First-principles data

film of ZrTe(10-11) on rhombohedral Ga2O3(10-11)
functional: r2SCAN+rVV10
shortest distance across: 1.92 Å
interface dipole: -1.58 eV

PtP2 (space group Pnnm)
functional: r2SCAN with spin–orbit coupling
valence spin splitting: 0.00 meV
valence spin splitting coefficient α: 0.00 eV Å
conduction spin splitting: 0.00 meV
conduction spin splitting coefficient α: 0.00 eV Å

Mg3Mn2HgS6 (space group P3m1)
functional: optB86b-vdW
remark: not the ground state
mean electron mass: 0.29 m_e

MgAlBr6 (space group Fm-3m)
functional: LDA
volume: 31.9 Å³/atom